Calculated properties

According to r2SCAN meta-GGA, YAl₂Sn in P4/mmm, no. 123 has a DOS at EF with SOC of 0.48 per eV per atom.
According to r2SCAN meta-GGA, YPt2GeSi in P4/nmm has a DOS at EF with SOC of 0.49 per eV per atom.
According to r2SCAN meta-GGA, SrPt₅Sb₂ in Immm, no. 71 has a DOS at EF with SOC of 0.62 per eV per atom.
At the r²SCAN+rVV10 level, Sn₂Bi₂Po₅ in P3̄m1, no. 164 shows a DOS at EF with SOC of 0.09 per eV per atom.
At the r2SCAN meta-GGA level, YAgSn in P4/nmm, no. 129 shows a DOS at EF with SOC of 0.22 per eV per atom.
According to r²SCAN+rVV10, K₈PaO₆ in R3̄, no. 148 has a DOS at EF with SOC of 0.11 per eV per atom.
At the r2SCAN meta-GGA level, Y4IrZn3 in P4/mmm shows a DOS at EF with SOC of 0.68 per eV per atom and an E_coh with spin-orbit coupling of 3.91 eV/atom.
According to r2SCAN meta-GGA, Y₃Mg₃PtGe₂ in P6̄2m, no. 189 has a DOS at EF with SOC of 0.28 per eV per atom.